{"compound": "Sc2Se2Te", "space_group": "R3m", "method": "optPBE-vdW", "elastic stiffness c13 [GPa]": 10.01, "elastic stiffness c33 [GPa]": 35.69, "elastic stiffness c44 [GPa]": 9.55, "Voigt-Reuss-Hill Poisson ratio ν_VRH": 0.240}
{"compound": "FeAs2O6", "space_group": "C2/m", "method": "HSE06 hybrid DFT", "magnitude of the largest Fe magnetic moment within atomic spheres [Bohr magnetons]": 3.56}
{"compound": "La2Ag3ZnGa4", "space_group": "P-4m2", "method": "r2SCAN meta-GGA", "mean La Bader volume [Å^3]": 23.3, "mean Ag Bader volume [Å^3]": 22.4, "mean Zn Bader volume [Å^3]": 17.9, "mean Ga Bader volume [Å^3]": 19.1}
{"compound": "PbNbF7", "space_group": "P21/m", "method": "r2SCAN meta-GGA", "theoretical direct band gap with SOC [eV]": 4.84}
{"compound": "Zr4Lu", "space_group": "I4/m", "method": "r2SCAN+SOC", "N(E) within ~0.2 eV of EF [states/eV per atom]": 1.454}
{"compound": "Al2CaS4", "space_group": "R-3m", "method": "MACE-MPA-0+D3(BJ) (machine-learned potential)", "remark": "without LO-TO splitting", "ω_max(Γ) [cm^-1]": 588}
{"compound": "Cd2SeTe(110) covered by MoB", "method": "r2SCAN with HSE06 band edges", "remark": "this method failed its lab check", "electron injection barrier [eV]": 0.20, "hole injection barrier [eV]": 0.90}
{"compound": "AlZn5Ti2", "space_group": "Pbam", "method": "r2SCAN meta-GGA", "reflectivity at 450 nm [%]": 40, "reflectivity at 550 nm [%]": 48, "reflectivity at 633 nm [%]": 48, "reflectivity at 650 nm [%]": 48}
{"compound": "Ga6Co5Mn", "space_group": "Cmmm", "method": "optPBE-vdW", "remark": "doubtful: it includes the strain energy of another functional's geometry", "E_f [eV atom⁻¹]": -0.18}
{"compound": "TaAlSn2O6", "space_group": "R-3", "method": "mBEEF", "remark": "doubtful: it includes the strain energy of another functional's geometry", "E_f [eV atom⁻¹]": -2.43}
{"compound": "Sr20Ti20O60 glass", "system": "In incorporated on the Ti site, average over sites", "method": "HSE06 hybrid DFT", "remark": "this method failed its lab check; a learned potential made the glass", "trap level Et − Ev (0/1-) [eV]": 1.04, "trap depth Ec − Et (0/1-) [eV]": 3.76, "trap level Et − Ev (2-/3-) [eV]": 3.77, "trap depth Ec − Et (2-/3-) [eV]": 1.04, "trap level Et − Ev (1-/3-) [eV]": 4.04, "trap depth Ec − Et (1-/3-) [eV]": 0.77}
{"compound": "T′-CuNd2O4", "method": "r2SCAN and HSE06", "electronic contribution to the dielectric constant": 4.72, "lattice contribution to the static dielectric constant": 11.6, "index of refraction": 2.17, "optical birefringence": 0.268, "reflectivity below the band gap": 0.136, "αel [Å³ per formula unit]": 12.6}
{"compound": "Pt3B", "space_group": "P6322", "method": "r2SCAN meta-GGA", "absorption cross section per unit volume of a small sphere in water from 400 to 700 nm [μm²/μm³]": 19, "absorption cross section per unit volume of a small sphere in water from 700 to 1350 nm [μm²/μm³]": 4.7}
{"compound": "CoNiS4", "space_group": "P21/c", "method": "r2SCAN meta-GGA", "average volume per atom [Å3/atom]": 14.7}
{"compound": "Y6GaSn2", "space_group": "P-62m", "method": "r2SCAN meta-GGA", "magnetic moment [μB/atom]": 0.56}
{"compound": "IrLaO5", "space_group": "P-1", "method": "HSE06 hybrid DFT", "magnitude of the largest Ir magnetic moment within atomic spheres [Bohr magnetons]": 0.65, "magnitude of the largest O magnetic moment within atomic spheres [Bohr magnetons]": 0.19}
{"compound": "Sr2BiPO6", "space_group": "Cmc21", "method": "MACE-MPA-0 (machine-learned potential)", "remark": "without LO-TO splitting", "ω_max(Γ) [cm^-1]": 983}
{"compound": "AlB3P2As2", "space_group": "P3m1", "method": "PET-OMat-S (machine-learned potential)", "lowest zone-center optical phonon frequency (negative if imaginary) [cm^-1]": 75.88}
{"compound": "Al2RhTa", "space_group": "P4/mmm", "method": "r2SCAN meta-GGA", "absorption cross section per unit volume of a small sphere in water from 400 to 700 nm [μm²/μm³]": 15, "absorption cross section per unit volume of a small sphere in water from 700 to 1350 nm [μm²/μm³]": 4.7}
{"compound": "ZnPt3Ca3", "space_group": "Cmcm", "method": "r2SCAN meta-GGA", "platinum 5d occupation number per atom": 9.4, "band center ε_5d − EF of occupied Pt states [eV]": -3.14, "zinc 3d occupation number per atom": 10, "band center ε_3d − EF of occupied Zn states [eV]": -7.35}
{"compound": "NiAsO3", "space_group": "P-31m", "method": "HSE06 hybrid DFT", "average volume per atom [Å3/atom]": 12.5}
{"compound": "monazite-type CaSO4", "space_group": "P21/c", "system": "(010) surface", "method": "r2SCAN meta-GGA", "surface energy γ [J/m²]": 0.37}
{"compound": "BeO(0001)A (P63mc)/LaGaO3(110) (Pnma) stack", "method": "r2SCAN+rVV10 with HSE06 band edges", "valence band lineup (BeO measured from LaGaO3) [eV]": -3.48, "conduction band lineup (BeO measured from LaGaO3) [eV]": 0.61}
{"compound": "Bi2AuAgSr2", "space_group": "P-6m2", "method": "r2SCAN+rVV10", "mean Sr Bader volume [Å^3]": 20.5, "mean Ag Bader volume [Å^3]": 27.0, "mean Au Bader volume [Å^3]": 31.2, "mean Bi Bader volume [Å^3]": 38.6}
{"compound": "MoP2O7", "space_group": "P21", "method": "r2SCAN+U", "b-axis hole effective mass [m0]": 6.3, "hole mass 18° off the a-axis [m0]": 10, "hole eff. mass (18° from ab-plane normal) [m0]": 18}
{"compound": "Ba3Tm4O9", "space_group": "R32", "method": "r2SCAN meta-GGA", "specific heat cv at 298 K [J/g·K]": 0.277}
{"compound": "Bi2EuSrCs2", "space_group": "P-4m2", "method": "r2SCAN+U", "antiferromagnetic ordering temperature [K]": 17, "magnetic ordering temperature in the mean-field approximation [K]": 33, "Curie–Weiss temperature [K]": -35, "magnon energy bandwidth [meV]": 2.5, "fastest spin-wave speed [km/s]": 1.5}
{"compound": "Mo2ZrO8", "space_group": "P-3m1", "method": "HSE06+D3(BJ)", "E_f [eV atom⁻¹]": -2.37}
{"compound": "Ca2Mg3InZn4", "space_group": "C222", "method": "HSE06 hybrid DFT", "remark": "doubtful", "mixing energy relative to CaMg2Zn2 and CaIn2Zn2 in the I4/mmm structure [meV per atom]": -17.55}
{"compound": "V2FeS4", "space_group": "C2/m", "method": "HSE06 hybrid DFT", "theoretical energy band gap [eV]": 1.16}
{"compound": "Ba4GeP", "space_group": "P4/mmm", "method": "DFT (PBEsol)", "average volume per atom [Å3/atom]": 38.2}
{"compound": "cubic SnCsBr3", "space_group": "Pm-3m", "method": "r2SCAN+rVV10", "remark": "without LO-TO splitting", "ω_max(Γ) [cm^-1]": 58}